Computed values

Task: estimate the r2SCAN+D4 result for S3O4Cl6 (C2).
Answer: theoretical density 2.10 g/cm³ and energy above the convex hull of competing phases 193 meV/atom

Task: estimate the DFT-r2SCAN result for YTiGa (#129).
Answer: lowest ω_opt(Γ) (< 0 if imaginary) 101.1 cm^-1

Q: What does DFT-PBE give for Ba2Zr2Se3Te3 (P-6m2)?
A: The density of states within about 0.2 eV of the Fermi energy is 0.329 states/eV per atom.

Task: estimate the DFT-r2SCAN result for Ba3O2(O2) (Imm2).
Answer: high-frequency dielectric constant 3.67, lowest optical phonon frequency at Γ 48 cm^-1, highest phonon frequency at Γ with the non-analytical term correction 946 cm^-1 and mean wavenumber of the polar vibrational modes 109 cm^-1

Q: What does DFT-r2SCAN give for Li2MgIn (#216)?
A: The average volume per atom is 19.6 A^3/atom.

Task: estimate the PET-OMAD-S (machine-learned potential) result for bcc rubidium (pressure: 6 GPa).
Answer: bulk modulus B 20 GPa
Experimentally, Rb (cubic, Im-3m) at ambient pressure has a bulk modulus of 2.6 GPa (298 K).

Q: What does DFT-r2SCAN give for CsAgZrSe3 (#63)?
A: The theoretical density is 5.53 g/cm³ and the atomization energy per atom is 4.06 eV atom⁻¹.

Task: estimate the r2SCAN+rVV10 result for Cs2Pt3S4 (#69).
Answer: net magnetic moment μ 0.00 μB/atom

Q: What does DFT-r2SCAN give for gamma-lithium iodate?
A: The formation energy per atom is -1.00 eV atom⁻¹.
In experiments on LiIO3 (P63), the formation enthalpy is -122.35 kcal/mol (298 K).

Task: estimate the PW91 result for WTa2Pt (#123).
Answer: density of states within about 0.2 eV of the Fermi energy 0.791 states/eV per atom and Fermi velocity averaged over the Fermi surface 3.892 10⁵ m/s

Q: What does DFT-r2SCAN give for ScP2 (P6/mmm)?
A: The average volume per atom is 16.6 A^3/atom.

Task: estimate the rev-vdW-DF2 result for a sheet of ZnTiAs2S8 (#5) (1 ML).
Answer: cleaving energy 0.28 J m⁻²